First-principles data

MoW3Se2S6 in P3m1, 300 K
functional: r2SCAN+rVV10
lattice thermal conductivity: 85 W/(m K)
isotopically pure lattice thermal conductivity: 110 W/(m K)
lattice thermal conductivity in 100 nm grains: 25 W/(m K)
lattice thermal diffusivity: 45 mm²/s
isochoric heat capacity: 1.91 MJ/(m³ K)
heat capacity weighted anharmonic linewidth percent of frequency: 0.17

Zn2K2Si8O19 in C2, 300 K
functional: r2SCAN
lattice thermal conductivity (c): 1.4 W/(m K)

La2NSeF in C2/m, 600 K
functional: r2SCAN
lattice thermal conductivity: 1.7 W/(m K)
isotopically pure lattice thermal conductivity: 1.8 W/(m K)
lattice thermal conductivity in 100 nm grains: 1.5 W/(m K)
lattice thermal diffusivity: 0.96 mm²/s
isochoric heat capacity: 1.82 MJ/(m³ K)
heat capacity weighted anharmonic linewidth percent of frequency: 4.9

Ag2MgSiTe4 in I-42m, at 300 K
functional: r2SCAN+rVV10
lattice thermal conductivity (a): 1.1 W/(m K)
lattice thermal conductivity (b): 1.1 W/(m K)
lattice thermal conductivity (c): 0.72 W/(m K)

SrTiB2O6 in R-3, 600 K
functional: r2SCAN
lattice thermal conductivity: 3.0 W/(m K)
isotopically pure lattice thermal conductivity: 3.0 W/(m K)
lattice thermal conductivity in 100 nm grains: 2.6 W/(m K)
lattice thermal diffusivity: 0.95 mm²/s
isochoric heat capacity: 3.13 MJ/(m³ K)
heat capacity weighted anharmonic linewidth percent of frequency: 4.8

ZnAg2F8 in P21/c, 300 K
functional: r2SCAN
lattice thermal conductivity: 1.8 W/(m K)
isotopically pure lattice thermal conductivity: 1.8 W/(m K)
lattice thermal conductivity in 100 nm grains: 1.5 W/(m K)
lattice thermal diffusivity: 0.68 mm²/s
isochoric heat capacity: 2.62 MJ/(m³ K)
heat capacity weighted anharmonic linewidth percent of frequency: 4.1

CuCs2F4 in Cmce, 300 K
functional: r2SCAN
lattice thermal conductivity: 1.3 W/(m K)
isotopically pure lattice thermal conductivity: 1.3 W/(m K)
lattice thermal conductivity in 100 nm grains: 1.0 W/(m K)
lattice thermal diffusivity: 0.67 mm²/s
isochoric heat capacity: 1.94 MJ/(m³ K)
heat capacity weighted anharmonic linewidth percent of frequency: 5.1

zirconium(IV) fluoride in P-1, 300 K
functional: r2SCAN
lattice thermal conductivity: 2.9 W/(m K)
isotopically pure lattice thermal conductivity: 2.9 W/(m K)
lattice thermal conductivity in 100 nm grains: 2.5 W/(m K)
lattice thermal diffusivity: 1.1 mm²/s
isochoric heat capacity: 2.74 MJ/(m³ K)
heat capacity weighted anharmonic linewidth percent of frequency: 5.2

ZrSrGe2O7 in C2, 300 K
functional: r2SCAN
lattice thermal conductivity (a): 2.7 W/(m K)
lattice thermal conductivity (b): 2.0 W/(m K)
lattice thermal conductivity (c): 3.1 W/(m K)

Na2KSb in Fm-3m, 300 K
functional: r2SCAN+rVV10
lattice thermal conductivity: 1.5 W/(m K)
isotopically pure lattice thermal conductivity: 1.5 W/(m K)
lattice thermal conductivity in 100 nm grains: 1.3 W/(m K)
lattice thermal diffusivity: 1.0 mm²/s
isochoric heat capacity: 1.43 MJ/(m³ K)
heat capacity weighted anharmonic linewidth percent of frequency: 4.6

SnBe2SiP4 in I-4, 600 K
functional: r2SCAN
lattice thermal conductivity: 18 W/(m K)
isotopically pure lattice thermal conductivity: 19 W/(m K)
lattice thermal conductivity in 100 nm grains: 7.5 W/(m K)
lattice thermal diffusivity: 8.6 mm²/s
isochoric heat capacity: 2.13 MJ/(m³ K)
heat capacity weighted anharmonic linewidth percent of frequency: 0.91

Cu2Sr2TeO6Br2 in P21/c, 600 K
functional: r2SCAN
lattice thermal conductivity: 0.85 W/(m K)
isotopically pure lattice thermal conductivity: 0.85 W/(m K)
lattice thermal conductivity in 100 nm grains: 0.79 W/(m K)
lattice thermal diffusivity: 0.39 mm²/s
isochoric heat capacity: 2.20 MJ/(m³ K)
heat capacity weighted anharmonic linewidth percent of frequency: 6.7

GeIrTe in P21/c, 300 K
functional: r2SCAN
lattice thermal conductivity (a): 17 W/(m K)
lattice thermal conductivity (b): 20 W/(m K)
lattice thermal conductivity (c): 19 W/(m K)

wurtzite AlSb in P63mc, at 600 K
functional: r2SCAN+rVV10
lattice thermal conductivity (a): 18 W/(m K)
lattice thermal conductivity (b): 18 W/(m K)
lattice thermal conductivity (c): 18 W/(m K)

niobium(IV) oxide in P21/c, 600 K
functional: r2SCAN
lattice thermal conductivity: 4.5 W/(m K)
isotopically pure lattice thermal conductivity: 4.5 W/(m K)
lattice thermal conductivity in 100 nm grains: 3.8 W/(m K)
lattice thermal diffusivity: 1.4 mm²/s
isochoric heat capacity: 3.27 MJ/(m³ K)
heat capacity weighted anharmonic linewidth percent of frequency: 4.4

Ti5Si4 in Pnma, at 300 K
functional: r2SCAN
remark: metallic, and in good metals electrons carry most of the heat; the lattice part leaves out scattering by electrons, so may be too high
lattice thermal conductivity: 9.6 W/(m K)
isotopically pure lattice thermal conductivity: 9.9 W/(m K)
lattice thermal conductivity in 100 nm grains: 6.1 W/(m K)
lattice thermal diffusivity: 4.1 mm²/s
isochoric heat capacity: 2.34 MJ/(m³ K)
heat capacity weighted anharmonic linewidth percent of frequency: 0.47